Computed values

A nanosheet of TiSnS3Se [Cm] (2L) was studied in r2SCAN+D3(BJ), where its cleavage energy equals 0.34 J/m2.

C6H10O3 [P3_2] (under 4 GPa) was studied in r2SCAN+D3(BJ), where its ΔV/V_0 equals -16.24 %.

Within DFT-r2SCAN, HgNp(PO4)2 [C2/m] is found to have a volume of 15.6 Å3/atom.

Within BEEF-vdW, Nb substituting for Ti (site 1 of 2) in Ti3Rh [Cmcm] (1 in 24) (remark: doubtful: it includes the strain energy of another functional's geometry) is found to have a substitution energy of 0.07 eV.

V2AlC(0001) grown on AlInN2(100) [wurtzite (11-20)] was studied in r2SCAN+rVV10 (remark: this method failed a lab check: work of separation), where its work per unit area to separate the interface into two free surfaces equals 3.30 J/m2.

A Si antisite on the Zn site in chalcopyrite ZnSiAs2 was studied in r2SCAN with HSE06 band edges, where its ZPL (h⁺ capture at q = +1) equals 1.00 eV, its Franck-Condon shift d_FC for capture of a hole by a center of charge +1 equals 0.31 eV, its average phonon energy for hole capture in charge state +1 equals 31 meV, its lower bound on the HR factor for hole capture at charge +1 equals 10.1, its classical barrier for nonradiative hole capture in charge state +1 equals 0.39 eV and its free-to-bound emission peak (radiative hole capture, initial q = +1) equals 0.69 eV.

Within r2SCAN with HSE06 band edges, a Sn dopant on a Bi site in Bi2Ge3O9 [P6_3/m] is found to have a zero-phonon line for electron capture in charge state 0 of 2.29 eV, a reorganization energy for electron capture by the q = 0 defect of 0.97 eV, a mean energy of the phonons coupled to electron capture by a center of charge 0 of 53 meV, a S (Huang–Rhys, lower bound) for e⁻ capture at q = 0 of 18.3, a configuration-coordinate crossing-point barrier for electron capture by the 0 charge state of 0.45 eV and an E_em (radiative e⁻ capture, initial charge 0) of 1.32 eV.

Within DFT-r2SCAN, a (101)-oriented surface of Mn2Fe7Si3 [P2_1/m] is found to have an E_surf of 1.74 J/m2.

Within DFT-HSE06, AgAlSe2 [P-4m2] is found to have a polycrystalline shear modulus in the Voigt-Reuss-Hill approximation of 19.49 GPa, a Hill Young's modulus E_H of 52.52 GPa, a c11 of 95.29 GPa, a c12 of 26.77 GPa, a c13 of 47.53 GPa and a c33 of 82.54 GPa.

SbBrO2F6 [P2/c] was studied in r2SCAN+rVV10, where its root-mean-square displacement of oxygen atoms along a at 298 K equals 0.202 Å, its rms vibrational amplitude of O in the b direction at 298 K equals 0.173 Å, its u_rms,∥c(O, 298 K) equals 0.190 Å, its root-mean-square displacement of fluorine atoms along a at 298 K equals 0.170 Å, its rms vibrational amplitude of F in the b direction at 298 K equals 0.176 Å and its u_rms,∥c(F, 298 K) equals 0.179 Å.

P-4m2 AlInP2(112) [zincblende (110)] on I-42d CuGaSe2(110), fit 2 was studied in r2SCAN+rVV10, where its work per unit area to separate the interface into two free surfaces equals 1.55 J/m2, its shortest interfacial contact distance equals 2.21 Å and its interface dipole (ID) equals -0.119 eV.

CoRuAs [F-43m] was studied in PET-OMat-S (machine-learned potential), where its bulk modulus B equals 194 GPa.